{"compound": "SnMgBaTe₃", "space_group": "P2₁/m", "method": "r²SCAN+rVV10", "elastic constant (C11) [GPa]": 38.6, "elastic constant (C12) [GPa]": 25.4, "elastic constant (C13) [GPa]": 5.5, "elastic constant (C22) [GPa]": 59.5, "elastic constant (C23) [GPa]": 8.2, "elastic constant (C33) [GPa]": 45.7}